DFT results

With DFT (PBEsol), we obtain for Fe5ZnO8 (space group F-43m) a cell volume of 578.4 Å³ and a number of atoms in the cell of 56.

Calculations on Ga5Al2As3Sb4 (space group R3m) with PET-OMAD-S (machine-learned potential) yield a unit cell volume (hexagonal axes, 42 atoms) of 1100 Å³.

Calculations on Zr3WN4 (space group Pmm2) with DFT (PBEsol) yield a cell volume V (Z = 1) of 89.57 Å³ and a volume per atom of 11.20 Å³.

Calculations on Hg3SeS2 (space group Cc) with r²SCAN+rVV10 yield a volume of the unit cell (Z = 4) of 640.3 Å³ and a volume per atom of 26.68 Å³.

With PET-MAD-S 1.6+D3(BJ) (machine-learned potential), we obtain for MgZnNF (space group P-6m2) a cell volume V of 46.88 Å³ and a number of formula units Z of 1.

With r2SCAN meta-GGA, we obtain for Zn4InGa (space group F-43m) a conventional cell volume of 409.0 Å³ and a number of formula units Z of 4.

With PET-OMAD-S (machine-learned potential), we obtain for CdZn4Se5 (space group R3m) a unit cell volume (hexagonal axes) of 703.9 Å³ and a number of formula units Z of 3.

Calculations on PtAu2AgIn2 (space group R3m) with DFT (PBEsol) yield a volume of the conventional unit cell (hexagonal axes) of 373.4 Å³ and a number of formula units Z of 3.

With PBE+D3(BJ), we obtain for Sr2OTe (space group R-3m) a unit-cell volume (hexagonal axes, Z = 3) of 307.7 Å³.

With PET-OMAD-S (machine-learned potential), we obtain for PdCu7In4 (space group P-3m1) a volume of the conventional unit cell of 176.7 Å³, a number of atoms in the cell of 12 and a volume per atom of 14.73 Å³.

Calculations on Mn5Ni3Al5 (space group R3m) with DFT (PBE) yield a unit-cell volume (hexagonal axes, Z = 6) of 1015 Å³ and a volume per atom of 13.01 Å³.

With HSE06 hybrid DFT, we obtain for sodium tetratellurite (space group P-1) a unit cell volume of 487.8 Å³ and a number of atoms in the cell of 30.

With PET-OMat-S (machine-learned potential), we obtain for Sn3Sb (space group Pmmm) (remark: doubtful) a unit-cell volume (4 atoms) of 118.0 Å³ and a volume per atom of 29.50 Å³.

Calculations on TaW2 (space group Cmme) with r2SCAN meta-GGA yield a unit cell volume (12 atoms) of 198.1 Å³.

With r2SCAN meta-GGA, we obtain for MnCo2InC (space group P4/mmm) a cell volume of 60.40 Å³ and a number of formula units Z of 1.

With HISS, we obtain for BaAg2ZnSb (space group Imm2) a unit cell volume (Z = 2) of 254.1 Å³.

With HSE06 hybrid DFT, we obtain for VFeP (space group P6_3/mmc) a cell volume of 65.81 Å³ and a number of formula units Z of 2.

With r²SCAN+U, we obtain for SrCo(BO3)2 (space group R-3) a conventional cell volume (hexagonal axes, Z = 3) of 321.3 Å³.

Calculations on CaTa3H6 (space group P-4m2) with r2SCAN meta-GGA yield a cell volume of 98.20 Å³ and a number of atoms in the cell of 10.

Calculations on LaSiNbO6 (space group P-31c) with DFT (PBEsol) yield a conventional cell volume (Z = 2) of 224.4 Å³.

With r²SCAN+rVV10, we obtain for Rb4Tl4ZnO5 (space group I-4) a conventional cell volume of 695.5 Å³, a number of atoms in the cell of 28 and a volume per atom of 24.84 Å³.

With DFT (PBEsol), we obtain for K4Na4O2ICl3 (space group Amm2) (remark: doubtful: it relaxed to a cell whose proportions differ from the given one's by over 8%) a cell volume (28 atoms) of 760.4 Å³.

With PBE+U, we obtain for cobalt(III) phosphate (space group Pnma) a unit cell volume of 279.8 Å³ and a number of atoms in the cell of 24.

Calculations on Ca2Ag5Zn12 (space group R-3m) with r2SCAN meta-GGA yield a unit cell volume (hexagonal axes, Z = 3) of 967.9 Å³.